Calculated properties

[r²SCAN+rVV10 with HSE06 band edges] layered antiperovskite Na4OI2 (001) deposited on tetragonal HfO2 (001): valence offset (film less substrate) = 3.32 eV, conduction offset (film less substrate) = 0.740 eV